First-principles data

Task: estimate the r²SCAN result for orthorhombic KLu2F7 (space group Cmmm).
Answer: formation energy per atom -4.12 eV atom⁻¹